SrGeTa₂O₈ [C2/m]
functional: DFT-r2SCAN
mean distance between the tantalum site and the 4 closest atoms: 1.852 Å